Ba2ZrTiO6 (Fm-3m)
functional: WC
unit cell volume: 541.5 Å³
number of atoms in the cell: 40

BaMg3TiN4 (Cm)
functional: r²SCANh
unit cell volume (Z = 2): 249.1 Å³
volume per atom: 13.84 Å³